DFT results

formula  symmetry  functional  interband ε2 averaged over 800–2500 nm
YPdPtAg  Pmmm, #47  r²SCAN  31
SrLa2MgRu  P4/mmm, #123  r²SCAN  37
Sn3PSe2  I4/mmm  r2SCAN+rVV10  26
Sc8Ru2In  Imm2, #44  r²SCAN  29
NiPdTaTe3  P21/m  r2SCAN+rVV10  13
Y2MgRu  P4/mmm, #123  r²SCAN  28
ScZrRu  C2/m  r²SCAN  41
Pd3Au2Bi  Cmmm  r²SCAN  41
La6SiP2S3  C2/m, #12  r2SCAN+rVV10  3.4
La3Ir2  R-3c, #167  r²SCAN  27
LaMn2Si2B  P4/mmm, #123  r²SCAN  27
Fe5ZnGa2  I4/mmm, #139  r²SCAN  42
IrGa2Al  Cmcm  r²SCAN  30
ThNi2Al3  P6/mmm, #191  r²SCAN  23
Fe2CoGaN  P4/mmm, #123  r²SCAN  33
CaGa4  C2/m, #12  r²SCAN  47